DFT results

* trigonal KTlS (P3m1, trigonal): DFT-PBEsol cell volume V (3 atoms) 92.84 Å³
* Li4MnVCo2P4 (I-42m): DFT-PBE cell volume 334.7 Å³, number of formula units Z 2
* tetragonal AgZnGa₆ (P4/mmm, tetragonal): PET-OMat-S (machine-learned potential) cell volume 146.7 Å³, number of formula units Z 1
* orthorhombic Cu₂ZrS₃ (Pmma, orthorhombic): DFT-r2SCAN cell volume (Z = 2) 216.7 Å³, volume per atom 18.06 Å³